Computed values

rhombohedral ScLi₂KCl₆ in R3, no. 146 / r2SCAN / in-plane electron effective mass m*ab 36 mₑ / electron effective mass along the c axis 15 mₑ